Simulation summary

| Compound | Symmetry | Method | Result |
|---|---|---|---|
| rock-salt LuSe | Fm-3m | DFT-r2SCAN | bulk modulus B 93 GPa |
| TiMo5RuAg | Pmm2 | DFT (LDA) | calculated band-gap energy 0.00 eV |